Calculated properties

1. tetragonal Bi1 K1 O2 (I4/mcm, #140): r2SCAN+rVV10 total spin moment 0.00 μB/formula unit
2. triclinic B2 Be2 Ga6 O20 Sn3 (P-1, #2): HSE total spin moment 0.00 μB/formula unit
3. rhombohedral Al1 Cr2 Sb1 Se6 (R3, #146): rSCAN (remark: another spin order may be lower) total spin moment 5.98 μB/formula unit
4. tetragonal Si3 Sr1 W5 (P4/nmm, #129): r²SCAN total spin moment 0.00 μB/formula unit